Computed values

At the DD-RSH-CAM level, NaLi3N4H8 [I-4] shows a calculated DD-RSH-CAM minimum direct gap minus fundamental gap of 0.16 eV.
At the DD-RSH-CAM with spin-orbit coupling level, BaBS3 [P1] shows a calculated DD-RSH-CAM minimum direct gap minus fundamental gap of 0.03 eV.
According to DD-RSH-CAM with spin-orbit coupling, Ga2GeSe [I-42d] has a calculated DD-RSH-CAM minimum direct gap minus fundamental gap of 0.00 eV.
At the DD-RSH-CAM level, Cl [Cmce] shows a calculated DD-RSH-CAM minimum direct gap minus fundamental gap of 0.02 eV.